Calculated properties

Task: estimate the DFT (r2SCAN) result for the (100) face of tetragonal NaGdO2 [I41/amd, No. 141] (terminated by NaGdO2 over NaGdO2, from the bulk band edges).
Answer: surface ionization energy 4.55 eV

Task: estimate the SevenNet-0 (machine-learned potential) result for cubic TiHfNbIr [F-43m, No. 216].
Answer: lowest optical phonon at the zone centre (negative if imaginary) 87.70 cm⁻¹

Q: What does r2SCAN with HSE06 band edges give for the point defect Li_Ca in K2NiF4-type Ca2GeO4 [I4/mmm, No. 139]?
A: The transition level above valence band (0/-1) is 1.05 eV and the transition level below conduction band (0/-1) is 4.03 eV.

Task: estimate the Boltzmann equation in r2SCAN result for Sc2IrO6 [P42/mnm].
Answer: share of the lattice thermal conductivity that is tunnelling between modes at 300 K by the Boltzmann equation in r2SCAN 2.52 % and mean width of the phonons, as a share of their frequency, at 300 K by the Boltzmann equation in r2SCAN 1.64 %